{"formula": "Ba6PtAu2Zn", "sg": "R3", "xc": "r2SCAN", "ρ × λ (worst axis) [×10⁻¹⁶ Ω m²]": 55.1}